Simulation summary

Crystal  Symmetry  Functional  Result
PdGa₂  Fm3̄m  DFT-LDA  conventional cell volume 199.1 Å³; number of formula units Z 4
CsLa₂PS₂  R3̄m  r²SCAN+rVV10  unit cell volume (hexagonal axes, Z = 6) 1105 Å³
cubic RbNiF3  Pm-3m  DFT (r2SCAN)  unit cell volume 66.88 Å³; number of atoms in the cell 5
LaRhSi₃  I4mm  SevenNet-0 (machine-learned potential)  volume of the conventional unit cell 182.2 Å³; number of atoms in the cell 10
NbMoPd  P4/nmm  DFT (PBEsol)  cell volume 95.05 Å³; number of atoms in the cell 6
In4AlGa5As8Bi2  C2  DFT (r2SCAN)  cell volume V (40 atoms) 1072 Å³; volume per atom 26.79 Å³
MgLaCr₅  Pnma  DFT (PBE)  cell volume (Z = 4) 489.4 Å³
Cd5SSe3Te  R3m  DFT (PBEsol)  unit cell volume (hexagonal axes) 856.1 Å³; number of formula units Z 3; volume per atom 28.54 Å³
Bi2NbO5  P-1  r²SCAN+rVV10  conventional cell volume (Z = 8) 953.0 Å³; volume per atom 14.89 Å³
Ni₆TeO₆F₆  R3̄  DFT (r2SCAN)  unit-cell volume (hexagonal axes) 684.0 Å³; number of formula units Z 3
CsCl-type TaRu  -  DFT-LDA  volume of the conventional unit cell (Z = 1) 30.37 Å³; volume per atom 15.19 Å³
Fe2CrO3F3  P-1  r²SCAN+U  unit cell volume 409.0 Å³; number of atoms in the cell 36